{"compound": "zirconium trisulfide", "space_group": "P21/m, monoclinic", "system": "uniaxial strain ∥ [100]: +2%", "method": "revM11", "theoretical smallest direct gap [eV]": 7.010, "experiment": "unstrained ZrS3 (ZrSe3 type, P21/m): smallest direct gap = 2.57 eV (single crystal, E perpendicular to b, optical absorption)"}
{"compound": "BiSbGeO5", "space_group": "Cm, monoclinic", "method": "HSE06", "theoretical smallest direct gap [eV]": 3.627}
{"compound": "Zn2HgAsI3", "space_group": "Pm", "system": "+2.4% biaxial strain in the (010) plane, other dimensions held", "method": "sX-LDA", "theoretical smallest direct gap [eV]": 1.341}
{"compound": "Ag2CdSiSeTe3", "space_group": "Cm, monoclinic", "method": "r²SCAN0+SOC", "theoretical smallest direct gap [eV]": 1.858}
{"compound": "RbSr2TaO5", "space_group": "Immm, orthorhombic", "system": "in the RbBa2TaO5 lattice", "method": "GW (G₀W₀@HSE06)", "theoretical smallest direct gap [eV]": 5.207}
{"compound": "CdSnZn2Te4", "space_group": "I-4, tetragonal", "system": "uniaxial strain ∥ [001]: -0.75%", "method": "LDA", "theoretical smallest direct gap [eV]": 1.175}
{"compound": "Mg2Nb2O7", "space_group": "C2/m", "system": "(010) surface, 13.1 Å film", "method": "N12-SX", "theoretical smallest direct gap [eV]": 5.405}
{"compound": "Ba2AgAuSb2", "space_group": "Pc, monoclinic", "system": "uniaxial strain ∥ [100]: +0.5%", "method": "HSE06", "theoretical smallest direct gap [eV]": 0.476}
{"compound": "Ba2CaS3", "space_group": "Immm, orthorhombic", "system": "in the Ba2SrS3 lattice", "method": "HSE06", "theoretical smallest direct gap [eV]": 3.280}
{"compound": "Pb2Hg3Te5", "space_group": "I-4m2, tetragonal", "method": "HSE06", "theoretical smallest direct gap [eV]": 1.062}
{"compound": "YHSe2", "space_group": "P21/m", "method": "r²SCAN+rVV10", "theoretical smallest direct gap [eV]": 2.383}
{"compound": "Ca3SbBrCl2", "space_group": "P4/mmm, tetragonal", "method": "r²SCANh", "theoretical smallest direct gap [eV]": 2.601}
{"compound": "NaSbSe2", "space_group": "R-3m", "method": "r²SCAN50", "theoretical smallest direct gap [eV]": 3.241, "experiment": "NaSbSe2 (Fm-3m): band gap = 1.3 eV (298 K, approximate)"}
{"compound": "Mg6TiO8", "space_group": "Fm-3m, cubic", "method": "B1WC", "theoretical smallest direct gap [eV]": 5.340}
{"compound": "SrSnO2", "space_group": "Pmmn, orthorhombic", "method": "HLE17", "theoretical smallest direct gap [eV]": 1.695}
{"compound": "SnSSe", "space_group": "P63mc, hexagonal", "method": "HSE06", "theoretical smallest direct gap [eV]": 1.810}